First-principles data

Formula; Space group; Functional; Result
ScBrCl4; C2/c; r2SCAN+rVV10; "calculated density 2.58 g/cm3; energy of cohesion 3.50 eV atom⁻¹"
Hf2MgB6; R-3m; GGA-PBEsol; "calculated density 8.493 g/cm3; mean nearest-neighbor separation 2.023 Å; lattice constant a 5.389 Å; cell length c 10.40 Å; average distance d_avg from Mg to the 12 nearest atoms 2.498 Å; average distance d_avg from Hf to the 12 nearest atoms 2.496 Å"
Si2OBr6; P42nm; r²SCAN; "calculated density 2.82 g/cm3; energy above the convex hull of competing phases 26 meV atom⁻¹; energy of cohesion 3.48 eV atom⁻¹"
Na5Zr2F13; C2/m; r²SCAN; "calculated density 3.42 g/cm3; energy above the convex hull of competing phases -13 meV atom⁻¹; energy of cohesion 5.00 eV atom⁻¹"
MnRhO3; R3; r2SCAN+U; calculated density 6.55 g/cm3
Ce2AuN2Br; P4/nmm; r²SCAN; "calculated density 7.94 g/cm3; energy of cohesion 5.29 eV atom⁻¹"
N2S5O4I4; C2; r2SCAN+D3; calculated density 2.95 g/cm3
TcRh2; Cmcm; GGA-PBEsol; "calculated density 12.39 g/cm3; Fermi-level density of states 0.69 per eV per atom"